Simulation summary

At the r2SCAN+rVV10 level, monoclinic InHgCuI6 (C2, No. 5) shows a total spin moment of 0.00 μB/formula unit.

According to DFT-r2SCAN, orthorhombic MnSrN (Cmcm, No. 63) has a total spin moment of 0.00 μB/formula unit.

At the DFT-PBEsol level, monoclinic Co4SiGe (P2_1/m, No. 11) (remark: another spin order may be lower) shows a total spin moment of 1.04 μB/formula unit.

At the r2SCAN+rVV10 level, trigonal SrI2O6 (P-3, No. 147) shows a total spin moment of 0.00 μB/formula unit.